Calculated properties

At the DFT-PBEsol level, wurtzite GaN (12 GPa) shows a lowest q = 0 optical phonon frequency ν_opt (minus sign if imaginary) of 131.4 cm⁻¹, an average lattice thermal conductivity at 300 K of 295.4 W m-1 K-1, a κ_lat ⊥ c at 300 K of 297.8 W m-1 K-1, a lattice contribution to the c-axis thermal conductivity at 300 K of 290.6 W m-1 K-1 and an orientation-averaged phonon thermal conductivity at 300 K for isotopically pure material of 389.4 W m-1 K-1. Experiment gives GaN (P63mc) a thermal conductivity of 2 W/(cm K) (single crystal, 1e+18 carriers per cm³, in the basal plane, 298 K, n-type, laser flash) and a thermal conductivity of 2 W/(cm K) (single crystal, 1e+18 carriers per cm³, along c, 298 K, n-type, laser flash). Experiment gives GaN (wurtzite, P63mc) at ambient pressure a thermal conductivity of 2.3 W/(cm K), or 230 W/(m K).